DFT results

When Y3Mg3Ag2 [P-62m] is calculated with r2SCAN, the volume-specific absorption cross-section σ_abs/V of a small sphere in H₂O (400–700 nm) is 28 μm²/μm³ and the volume-specific absorption cross-section σ_abs/V of a small sphere in H₂O (700–1350 nm) is 5.9 μm²/μm³.
We ran r2SCAN on La6CoRu [R-3] and found that its volume-specific absorption cross-section σ_abs/V of a small sphere in H₂O (400–700 nm) is 16 μm²/μm³ and its volume-specific absorption cross-section σ_abs/V of a small sphere in H₂O (700–1350 nm) is 4.7 μm²/μm³.
When CaYPd5P2 [P4/mmm] is calculated with r2SCAN, the volume-specific absorption cross-section σ_abs/V of a small sphere in H₂O (400–700 nm) is 19 μm²/μm³ and the volume-specific absorption cross-section σ_abs/V of a small sphere in H₂O (700–1350 nm) is 4.1 μm²/μm³.
We ran r2SCAN on Ca2GeN2 [Cmce] and found that its volume-specific absorption cross-section σ_abs/V of a small sphere in H₂O (400–700 nm) is 4.9 μm²/μm³ and its volume-specific absorption cross-section σ_abs/V of a small sphere in H₂O (700–1350 nm) is 9.9 μm²/μm³.
When ScCuAl2 [Cmcm] is calculated with r2SCAN, the volume-specific absorption cross-section σ_abs/V of a small sphere in H₂O (400–700 nm) is 14 μm²/μm³ and the volume-specific absorption cross-section σ_abs/V of a small sphere in H₂O (700–1350 nm) is 4.0 μm²/μm³.
When Y2ScSnC [P4/mmm] is calculated with r2SCAN, the volume-specific absorption cross-section σ_abs/V of a small sphere in H₂O (400–700 nm) is 13 μm²/μm³ and the volume-specific absorption cross-section σ_abs/V of a small sphere in H₂O (700–1350 nm) is 4.5 μm²/μm³.
We ran r2SCAN on HfCu5Au6 [Immm] and found that its volume-specific absorption cross-section σ_abs/V of a small sphere in H₂O (400–700 nm) is 17 μm²/μm³ and its volume-specific absorption cross-section σ_abs/V of a small sphere in H₂O (700–1350 nm) is 4.3 μm²/μm³.
We ran r2SCAN+rVV10 on AuTa2S6 [C2/m] and found that its volume-specific absorption cross-section σ_abs/V of a small sphere in H₂O (400–700 nm) is 8.3 μm²/μm³ and its volume-specific absorption cross-section σ_abs/V of a small sphere in H₂O (700–1350 nm) is 6.9 μm²/μm³.
When Mg2Au9Zn3 [C222] is calculated with r2SCAN, the volume-specific absorption cross-section σ_abs/V of a small sphere in H₂O (400–700 nm) is 17 μm²/μm³ and the volume-specific absorption cross-section σ_abs/V of a small sphere in H₂O (700–1350 nm) is 2.5 μm²/μm³.
We ran r2SCAN on Ba3Ag4Sn4 [Immm] and found that its volume-specific absorption cross-section σ_abs/V of a small sphere in H₂O (400–700 nm) is 22 μm²/μm³ and its volume-specific absorption cross-section σ_abs/V of a small sphere in H₂O (700–1350 nm) is 8.7 μm²/μm³.
When La2Rh4GaSn3 [P-4m2] is calculated with r2SCAN, the volume-specific absorption cross-section σ_abs/V of a small sphere in H₂O (400–700 nm) is 21 μm²/μm³ and the volume-specific absorption cross-section σ_abs/V of a small sphere in H₂O (700–1350 nm) is 7.4 μm²/μm³.
When Hf2TiCu4Si4 [Immm] is calculated with r2SCAN, the volume-specific absorption cross-section σ_abs/V of a small sphere in H₂O (400–700 nm) is 11 μm²/μm³ and the volume-specific absorption cross-section σ_abs/V of a small sphere in H₂O (700–1350 nm) is 5.2 μm²/μm³.
When Cu2Ag7 [C2/m] is calculated with r2SCAN, the volume-specific absorption cross-section σ_abs/V of a small sphere in H₂O (400–700 nm) is 41 μm²/μm³ and the volume-specific absorption cross-section σ_abs/V of a small sphere in H₂O (700–1350 nm) is 0.49 μm²/μm³.
We ran r2SCAN on Ti4Mn3Ga [P4/mmm] and found that its volume-specific absorption cross-section σ_abs/V of a small sphere in H₂O (400–700 nm) is 9.2 μm²/μm³ and its volume-specific absorption cross-section σ_abs/V of a small sphere in H₂O (700–1350 nm) is 3.6 μm²/μm³.
We ran r2SCAN on YPdCu [P-6m2] and found that its volume-specific absorption cross-section σ_abs/V of a small sphere in H₂O (400–700 nm) is 18 μm²/μm³ and its volume-specific absorption cross-section σ_abs/V of a small sphere in H₂O (700–1350 nm) is 6.5 μm²/μm³.
We ran r2SCAN on Y2AuGa2 [C2/m] and found that its volume-specific absorption cross-section σ_abs/V of a small sphere in H₂O (400–700 nm) is 20 μm²/μm³ and its volume-specific absorption cross-section σ_abs/V of a small sphere in H₂O (700–1350 nm) is 6.2 μm²/μm³.